DFT results

| crystal | space group | functional | remark | total spin moment [μB per formula unit] |
|---|---|---|---|---|
| MnPO₃ | C2/m | r²SCAN0 | - | 0.00 |
| SeOBr₂ | P1̄ | r²SCAN+D4 | - | 0.00 |
| BaLa₂Y₂O₇ | Cmc2₁ | HSE | - | 0.00 |
| GdHBr | R3m | r²SCAN+rVV10 | - | 8.00 |
| CaPdSb | Pnma | GGA-PBE | - | 0.00 |
| KMo2SbO8 | P-1 | r²SCAN | - | 0.00 |
| V₃Co₃AsP | C2 | GGA-PBE | another spin order may be lower | 1.06 |
| Pb₂SnF₆ | Imm2 | GGA-PBE | - | 0.00 |
| KRuO₃ | R3̄ | r²SCAN | - | 0.00 |
| Sr₃Ru₂MnO₉ | P6₃mc | PBE+U | - | 0.00 |
| Ca₃CdPb₂ | P3̄m1 | r²SCAN | - | 0.00 |
| Y₂CrN₃ | C2/m | r²SCAN | - | 0.00 |
| Li₂Ca₂MgSn₂Te₆ | R3m | r²SCAN+rVV10 | - | 0.00 |
| SnSiO₄ | P2₁ | r²SCAN | - | 0.00 |
| HgIn2S4 | I-4 | r²SCAN | - | 0.00 |
| Mg₅Ni₃Mn₂O₉ | P4/mmm | r²SCAN | - | 0.00 |
| Re₃Se₄F | C2/m | r²SCAN+rVV10 | - | 0.00 |
| Cs₂Pd₃Bi₃ | P6̄m2 | r²SCAN+rVV10 | - | 0.00 |
| ZnFeOF₃ | P2₁/m | r²SCAN+U | - | 0.00 |
| TlInSiTe₄ | I4̄ | r²SCAN | - | 0.00 |
| Sc₂Ni₂Cu | Immm | r²SCAN+rVV10 | - | 0.00 |
| Ga₂Ge₂S₅ | Pna2₁ | r²SCAN | - | 0.00 |
| Rb₄Ag₃NpBr₁₂ | Im3̄m | r²SCAN+U | - | 0.00 |
| Ag₂SiF₆ | C2/m | r²SCAN+rVV10 | - | 0.00 |
| Mn3Si | Fm-3m | LAK | in its own antiferromagnetic order | 0.00 |
| LiHf₂AsS₃ | P2₁/m | r²SCAN | - | 0.00 |
| Cs₃EuF₆ | R3̄m | r²SCAN | - | 6.0 |
| VAu5 | Amm2 | HSE | another spin order may be lower | 2.93 |
| Y2CrMnSi2C | Cm | r²SCAN | - | 0.35 |
| ScCu4Al8 | I4/mmm | r²SCAN | - | 0.00 |
| Np₂S₅ | P4₂/nmc | HSE | doubtful: the k-mesh, or the interpolation on it, may be too coarse; another spin order may be lower | 6.00 |
| Ba₂VO₄ | I4/mmm | HSE | other calculations of this phase find no net moment | 1.00 |